With r²SCAN+rVV10, we obtain for H$_{2}$Ra$_{2}$Te (I4/mmm) an energy above the hull (EAH) of 0.0 meV/atom, a cohesive energy of 3.25 eV atom⁻¹, a calculated density of 6.67 g cm⁻³ and a formation energy E$_{f}$ calculated with spin–orbit coupling (SOC) of -1.144 eV atom⁻¹.
Calculations on Ba$_{2}$Ga$_{3}$Pd$_{4}$Zn (P$\bar{4}$m2) with r2SCAN yield an average Bader charge of Ba of 1.27 e, an average Bader charge of Pd of -0.82 e, an average Bader charge of Zn of 0.18 e and an average Bader charge of Ga of 0.18 e.